Computed values

Formula, Symmetry, Case, Method, Remark, Mean electron effective mass [electron masses]
SrZrTi2O7, C2, on the lattice of CaZrTi2O7, PBEsol, doubtful, 2.48
bismuth(III) arsenate, P21/m, -, r²SCAN, -, 1.02
YWN3, Pm, -, rev-vdW-DF2, -, 0.33
ZnInGaSe3Te, P1, -, PBEsol, -, 0.12
Cs2KMoBr4F2, I4/mmm, -, HSEsol, -, 1.58
VCoSi, F-43m, -, AM05, -, 0.34
KRhCdH6, P312, -, r²SCAN, -, 0.88
C18H30CdN4O6S2, P-1, -, r²SCAN+rVV10, -, 41.00
Hg2Al3GaTe8, C2, -, r²SCAN, -, 0.17
RbHTe, P21/m, -, r²SCAN+D3(BJ)-ATM, -, 0.68
InGaSe3, P21/m, -, r²SCAN+rVV10, -, 0.36
FrBi(CO3)2, C2/c, -, r²SCAN, -, 3.20
BaFeN3, Pmc21, -, r²SCAN, -, 1.50
C7H7ClN2S, P-1, at 2 GPa, SCAN+rVV10, doubtful, 3.71
NiCr2GeO6, R3, -, r²SCAN+U, -, 2.40
C7H5BrO2, P21/c, -, r²SCAN+rVV10, -, 8.70
Li3TlI4, Cmmm, -, PBEsol, -, 0.32
AlCl5, Cm, -, r²SCAN+rVV10, -, 1.10
thallium pyrovanadate, P-3m1, -, r²SCAN, -, 1.80
Mg2ZnF6, Pnnm, -, r²SCAN, -, 0.56
Rb2LiBaCl5, Cmc21, -, r²SCAN+rVV10, -, 0.50
anti-La2O3-type magnesium nitride, -, "+3% biaxial strain in the (11-20) plane, other dimensions held", mBJ, -, 0.24
Lu4Sc2RhO12, P1, -, r²SCAN+rVV10, -, 1.20
KRb4CuO2Se, P4/mmm, -, vdW-DF3-opt1, -, 0.53
Cd3Te2S, Cc, -, "HSE06 with spin-orbit coupling where it matters, over all directions", -, 0.12
barium metasilicate, C2/c, -, r²SCAN, -, 0.48
ZnMn2GaO6, P1, -, r²SCAN+U, -, 1.20
NaSc2BiO6, R3, -, r²SCAN, -, 0.73
scheelite-type calcium molybdate, -, -, HSE06, -, 2.36
ferrous fluoride, Pbca, -, r²SCAN+U, -, 0.55
AcMgSnBr, R-3m, -, r²SCAN+rVV10, -, 0.52
Mg2CoCr3S8, R-3m, -, r²SCAN, -, 0.72